Computed values

We ran r2SCAN+U on ZnCo2SbO6 [#1] (at 600 kelvin) and found that its lattice thermal conductivity κL in the a direction is 3.2 W m-1 K-1, its lattice thermal conductivity along [010] is 3.3 W m-1 K-1 and its lattice thermal conductivity along the c axis is 2.9 W m-1 K-1.

When Cu3VTe2S2 [#35] (at 300 kelvin) is calculated with r2SCAN, the lattice thermal conductivity is 8.0 W m-1 K-1, the kL (no isotope scattering) is 8.2 W m-1 K-1, the lattice thermal conductivity at a grain size of 100 nm is 3.7 W m-1 K-1, the lattice contribution to the thermal diffusivity is 4.7 mm²/s, the volumetric heat capacity at constant volume is 1.69 MJ/(m³ K) and the heat-capacity-weighted phonon–phonon linewidth in per cent of frequency is 1.6.